Simulation summary

Formula  Space group  Theory  Result
CaBaTe$_2$  R3m, #160  SCAN  conventional cell volume (hexagonal axes) 454.9 Å³; number of formula units Z 3; volume per atom 37.91 Å³
ordered W$_{0.75}$Mo$_{0.25}$Se$_2$  P$\bar{6}$m2, #187  r2SCAN+rVV10  volume of the conventional unit cell (12 atoms) 247.9 Å³
Cr2TeO6  P42/mnm  r2SCAN  cell volume 187.5 Å³; number of atoms in the cell 18; volume per atom 10.42 Å³
ZnBe$_6$Cu$_6$  I4/mmm, #139  r2SCAN  conventional cell volume 256.9 Å³; number of formula units Z 2
HgCaGe  P4/nmm, #129  PBEsol  cell volume V 140.2 Å³; number of formula units Z 2
FeCo$_3$  C2/m, #12  EAM (force field)  unit cell volume 89.71 Å³; number of formula units Z 2
RbBr$_2$Cl  R3m, #160  r2SCAN+rVV10  unit-cell volume (hexagonal axes) 376.2 Å³; number of atoms in the cell 12
Tl$_2$KAsBr$_6$  R$\bar{3}$, #148  r2SCAN+rVV10  cell volume V (hexagonal axes, Z = 3) 1024 Å³
ZnHg$_2$MgTe$_2$S$_2$  Fmm2, #42  BEEF-vdW  unit-cell volume 948.0 Å³; number of formula units Z 4
Mg$_2$GaZr  I4/mmm, #139  r2SCAN  volume of the unit cell 163.4 Å³; number of atoms in the cell 8
Pb$_2$TiCaO$_6$  P4mm, #99  SCAN  unit cell volume 139.8 Å³; number of formula units Z 1
BeTe  F-43m  r2SCAN  cell volume V 180.8 Å³; number of atoms in the cell 8
Cd3SeTe2  I-4m2  LDA  volume of the unit cell (12 atoms) 373.3 Å³
HeLa8N8  F-43m  r2SCAN  volume of the conventional unit cell (Z = 4) 1216 Å³
Sb$_7$Te  R$\bar{3}$m, #166  r2SCAN+rVV10  unit cell volume (hexagonal axes, 48 atoms) 1447 Å³
GaInN$_2$  Cm, #8  PET-OMat-S (machine-learned potential)  conventional cell volume 221.3 Å³; number of formula units Z 4